[r2SCAN] α-Al2O3 (R-3c), zinc–gallium defect pair (Zn_Al–Ga_Al) (remark: some electrons of Ga_Al–Zn_Al(-3) may be the host's own; some electrons of Ga_Al(-2) may be the host's own): binding energy (positive if they attract) (Ga_Al(-2) + Zn_Al(-1) → Ga_Al–Zn_Al(-3)) = -0.72 eV
[HSE06] alpha-quartz SiO2 (P3221), hafnium–fluorine defect pair (Hf_Si–F_O) (remark: the host may rearrange around F_O(0)): binding energy (positive if they attract) (between neutral defects) = 0.55 eV
[HSE06] BN (F-43m), oxygen–beryllium defect pair (O_N–Be_B): binding energy (positive if they attract) (Fermi level at the valence band's top) = 1.54 eV, binding energy (positive if they attract) (Fermi level at mid-gap) = 1.54 eV, binding energy (positive if they attract) (Fermi level at the conduction band's bottom) = 0.78 eV, binding energy (positive if they attract) (between neutral defects) = 6.97 eV
[HSE06] monoclinic HfO2 (P21/c), indium–calcium defect pair (In_Hf–Ca_Hf) (remark: the host may rearrange around Ca_Hf–In_Hf(0); the host may rearrange around Ca_Hf(0)): binding energy (positive if they attract) (Ca_Hf(0) + In_Hf(0) → Ca_Hf–In_Hf(0)) = 0.91 eV